Calculated properties

CaTa2Ru3 (P4/mmm) by HSE12s => volume of the conventional unit cell 102.2 Å³, number of formula units Z 1
TaN (P-62m) by optB86b-vdW => volume of the conventional unit cell 68.52 Å³, number of formula units Z 3
rhombohedral CuAl<sub>4</sub> (R-3m, rhombohedral) by rev-vdW-DF2 => volume of the conventional unit cell (hexagonal axes, 15 atoms) 229.9 Å³
orthorhombic Mg<sub>2</sub>SSe (Ima2, orthorhombic) by PET-OMAD-S+D3(BJ) (machine-learned potential) => volume of the conventional unit cell (32 atoms) 752.5 Å³, volume per atom 23.51 Å³
orthorhombic Sc<sub>2</sub>AlN<sub>3</sub> (Cmc2<sub>1</sub>, orthorhombic) by PET-OMat-S (machine-learned potential) => volume of the conventional unit cell 300.4 Å³, number of atoms in the cell 24
monoclinic In<sub>2</sub>O<sub>3</sub> (C2/m, monoclinic) by MACE-MPA-0 (machine-learned potential) => volume of the conventional unit cell (20 atoms) 274.6 Å³, volume per atom 13.73 Å³
tetragonal MgHfAl<sub>2</sub> (P4/mmm, tetragonal) by DFT (r2SCAN) => volume of the conventional unit cell (4 atoms) 71.72 Å³, volume per atom 17.93 Å³
tetragonal Al<sub>7</sub>P<sub>2</sub>As<sub>2</sub>Sb<sub>3</sub> (I-4m2, tetragonal) by DFT-PBEsol => volume of the conventional unit cell 689.7 Å³, number of formula units Z 2, volume per atom 24.63 Å³
BiCl2F (P21/m) by r2SCAN+rVV10 => volume of the conventional unit cell 167.8 Å³, number of atoms in the cell 8
tetragonal Sc<sub>2</sub>Rh<sub>4</sub>IrAlB<sub>2</sub> (P4/mbm, tetragonal) by DFT (r2SCAN) => volume of the conventional unit cell 263.0 Å³, number of formula units Z 2
orthorhombic VSi<sub>2</sub>C<sub>3</sub> (Cmc2<sub>1</sub>, orthorhombic) by PET-OMat-S (machine-learned potential) => volume of the conventional unit cell 262.3 Å³, number of formula units Z 4
tetragonal AgAu<sub>4</sub>Zn<sub>5</sub> (P4/mmm, tetragonal) by DFT (r2SCAN) => volume of the conventional unit cell 155.8 Å³, number of atoms in the cell 10
rhombohedral Sc<sub>4</sub>FeZnAlGa (R3m, rhombohedral) by DFT (r2SCAN) => volume of the conventional unit cell (hexagonal axes) 427.0 Å³, number of atoms in the cell 24, volume per atom 17.79 Å³
triclinic Cd<sub>2</sub>Hg<sub>2</sub>Te<sub>3</sub>S (P1, triclinic) by hybrid DFT (HSE06) => volume of the conventional unit cell 261.9 Å³, number of atoms in the cell 8
orthorhombic MgNb<sub>2</sub>O<sub>4</sub> (Pnnm, orthorhombic) by DFT (r2SCAN) => volume of the conventional unit cell 156.1 Å³, number of formula units Z 2
orthorhombic HfSnO<sub>4</sub> (Cmmm, orthorhombic) by DFT (r2SCAN) => volume of the conventional unit cell 147.6 Å³, number of atoms in the cell 12, volume per atom 12.30 Å³
Ta5Al2C3 (R-3m) by DFT (r2SCAN) => volume of the conventional unit cell (hexagonal axes, 30 atoms) 410.0 Å³
rhombohedral La<sub>2</sub>TeI<sub>2</sub> (R-3m, rhombohedral) by r2SCAN+D4 => volume of the conventional unit cell (hexagonal axes) 588.9 Å³, number of formula units Z 3
montroydite (HgO) (Pnma, orthorhombic) by rVV10 => volume of the conventional unit cell 136.5 Å³, number of formula units Z 4
wurtzite CdSe by r2SCANh => volume of the conventional unit cell (4 atoms) 114.9 Å³
tetragonal Sr<sub>2</sub>Ir<sub>3</sub>PtSn<sub>4</sub> (P-4m2, tetragonal) by DFT (r2SCAN) => volume of the conventional unit cell 224.9 Å³, number of formula units Z 1, volume per atom 22.49 Å³
cubic Ba<sub>3</sub>InO (Pm-3m, cubic) by DFT (r2SCAN) => volume of the conventional unit cell 166.5 Å³, number of atoms in the cell 5
tetragonal Hf<sub>4</sub>CN<sub>2</sub> (I4/mmm, tetragonal) by DFT (r2SCAN) => volume of the conventional unit cell 188.5 Å³, number of formula units Z 2
tetragonal BaLa<sub>2</sub>Nb<sub>2</sub>O<sub>9</sub> (I4/mmm, tetragonal) by DFT (r2SCAN) => volume of the conventional unit cell 397.5 Å³, number of formula units Z 2
monoclinic MgSc<sub>4</sub>In<sub>5</sub>Te<sub>10</sub> (C2/m, monoclinic) by r2SCAN+rVV10 => volume of the conventional unit cell 1188 Å³, number of formula units Z 2, volume per atom 29.69 Å³
ZnAg (C2/m) by PET-MAD-S 1.6 (machine-learned potential) => volume of the conventional unit cell 124.7 Å³, number of atoms in the cell 8
monoclinic Ta<sub>2</sub>MoC<sub>3</sub> (C2/m, monoclinic) by DFT (LDA) => volume of the conventional unit cell 253.6 Å³, number of formula units Z 4, volume per atom 10.57 Å³
monoclinic Ta<sub>6</sub>O (C2/m, monoclinic) by HSE12s+SOC => volume of the conventional unit cell 227.0 Å³, number of atoms in the cell 14
orthorhombic CuAl<sub>2</sub>PN<sub>4</sub> (Pnma, orthorhombic) by DFT (r2SCAN) => volume of the conventional unit cell 325.8 Å³, number of atoms in the cell 32
orthorhombic V<sub>2</sub>TaNbO<sub>8</sub> (C222, orthorhombic) by SevenNet-0 (machine-learned potential) => volume of the conventional unit cell 309.6 Å³, number of formula units Z 2
orthorhombic NbWPd<sub>2</sub> (Pmmm, orthorhombic) by OFR2 => volume of the conventional unit cell (Z = 1) 61.41 Å³
tetragonal LaYSn<sub>2</sub> (P4/mmm, tetragonal) by WC => volume of the conventional unit cell (Z = 1) 111.6 Å³